First-principles data

r2SCAN+rVV10 predicts that the 121Sb Mössbauer spectrum of monoclinic CdSnSbAs in Cc, No. 9 has a signed quadrupole coupling constant (QCC) of Sb of 10.93 mm/s, a main component Vzz of the EFG tensor at Sb of -24.9 ×10²¹ V/m² and an antimony electric field gradient (EFG) asymmetry parameter of 0.66.